Simulation summary

AgCuCdGeSe4 in I-4 by r²SCAN+rVV10 (remark: may be too low, without LO-TO splitting) → highest phonon frequency 277 cm-1
Sc3WC3 in Cmcm by DFT-r2SCAN → absorption of a small sphere in water (400 to 700 nm) 16 μm²/μm³, absorption of a small sphere in water (700 to 1350 nm) 5.8 μm²/μm³
La5CO4 in Immm by DFT-r2SCAN → electrons per atom (filled shells, La 5d) 1.7, band centre from the Fermi level (filled shells, La 5d) -3.04 eV, electrons per atom (filled shells, La 4f) 0.2, band centre from the Fermi level (filled shells, La 4f) -2.85 eV, electrons per atom (filled shells, C 2p) 3.0, band centre from the Fermi level (filled shells, C 2p) -1.65 eV
C18H14CuN8 in P-1 by r²SCAN+rVV10 → elastic constant (C24) 1.6 GPa, elastic constant (C25) -5.1 GPa, elastic constant (C26) -5.7 GPa, elastic constant (C34) 0.8 GPa, elastic constant (C35) 4.3 GPa, elastic constant (C36) -0.8 GPa
K2MnNb6Cl18 in R-3 by r²SCAN+U → electron density of states mass 16 m_e, effective density of conduction states at 300 K 1.5e+21 per cm³, distance to the next conduction band of its spin 0.01 eV, distance to the conduction bottom of the other spin 0.00 eV, hole mass 9.3 m_e, hole density of states mass 5.5 m_e
Si–K–P–Na–O glass (20.1 at.% Si, 12 at.% K, 4.8 at.% P, 3.2 at.% Na and 59.8 at.% O) by r²SCAN+rVV10 (remark: a learned potential made the glass) → mean Born charge (K) 1.17 e, mean Born charge (Na) 1.08 e, mean Born charge (O) -1.56 e, mean Born charge (P) 3.13 e, mean Born charge (Si) 3.00 e
Mn3Fe3Te2O16 in P1 by r²SCAN+U → calculated least direct gap 1.04 eV, calculated band gap with spin-orbit coupling 1.01 eV
Fr2UTe4 in I4/mmm by r²SCAN+rVV10 → formation energy -0.94 eV/atom
Be2GeSiP4 in I-4 by DFT-r2SCAN → nearest neighbours (Be–P) 2.17 Å, nearest neighbours (Si–P) 2.26 Å, nearest neighbours (Ge–P) 2.32 Å
Ba2PtAg3Sn4 in P-4m2 by DFT-r2SCAN → states at the Fermi level 0.49 per eV per atom
CaGaO(BO3) in Ccc2, p-type carriers by HSE06 + spin-orbit coupling (remark: The holes are so heavy that they may hop rather than move in bands, which the calculation assumes) → Seebeck coefficient at 900 K (doping 1e+18 per cm³) 886 μV/K, Seebeck coefficient at 900 K (doping 1e+19 per cm³) 687 μV/K, Seebeck coefficient at 900 K (doping 1e+20 per cm³) 489 μV/K, Seebeck coefficient at 900 K (doping 1e+21 per cm³) 288 μV/K
NaAcPb2SeS3 in Immm by DFT-PBEsol → electron effective mass 0.17 m_e
SbN2H6F5 in Pnma by r²SCAN+rVV10 → formation energy -1.38 eV/atom
C34H26O4 in P-1 by r²SCAN+rVV10 shifted to the HSE06 gap → refractive index at 589 nm (at 46° from a) 1.88, refractive index at 589 nm (at 42° from b) 1.71, refractive index at 589 nm (at 28° from c) 2.04
BaCaS2 in R-3m by DFT-r2SCAN → lowest optical phonon at the zone centre (negative if imaginary) 106.6 cm⁻¹
LaAu2AgAl2 in P-3m1 by HISS → density of states within about 0.2 eV of the Fermi level 0.411 states/eV per atom
Li3Ag2Ge3 in Pn-3m by HSE06 + spin-orbit coupling → undoped conductivity over relaxation time (300 K) 390 ×10¹⁸ per Ω m s, undoped conductivity over relaxation time (600 K) 420 ×10¹⁸ per Ω m s, undoped conductivity over relaxation time (900 K) 450 ×10¹⁸ per Ω m s
Li4Ca(BO3)2 in Pnnm, Ca vacancy by r²SCAN with HSE06 band edges (remark: further charges may be stable) → emission width at 300 K (electron capture at charge -1) 0.91 eV
InPSe2S2 in C2, (10-1) surface plane, top layer half a layer of Se, then S, from the bulk band edges by DFT-HSE06 → surface ionization energy 6.70 eV
CuAu-ordered copper indium sulfide, Sn incorporated on the In sublattice, growth conditions most conducive to defect formation by r²SCAN with HSE06 band edges → formation energy with Fermi level in mid gap 0.26 eV
LaPd4Sn2 in I4/mcm by DFT-r2SCAN → elastic constant (C11) 157 GPa, elastic constant (C12) 106 GPa, elastic constant (C13) 105 GPa, elastic constant (C33) 162 GPa, elastic constant (C44) 34.7 GPa, elastic constant (C66) 10.3 GPa
La3Cd2As6 in C2/m by DFT-r2SCAN → wavelength (dip in reflectance) 650 nm, reflectance (dip in reflectance) 36 %
Mg4Au4Cd3Ga in P-43m by r²SCAN+rVV10 (remark: doubtful) → density of states within about 0.4 eV of the Fermi level 0.422 states/eV per atom
D019 Fe3Ga in P63/mmc by DFT-r2SCAN → self-consistent anisotropy field in r2SCAN -0.8 T, self-consistent magnetic hardness κ in r2SCAN 0.00, self-consistent bound on the energy product in r2SCAN 0 kJ/m³, magnetisation μ0M in r2SCAN 1.78 T